At the r2SCAN level, NaPb2IO6 (Fm-3m, no. 225) shows a highest-frequency O NQR line of 2.19 MHz.

According to r2SCAN+rVV10, Cs2NaCmI6 (Fm-3m, no. 225) has a highest-frequency I NQR line of 56.2 MHz.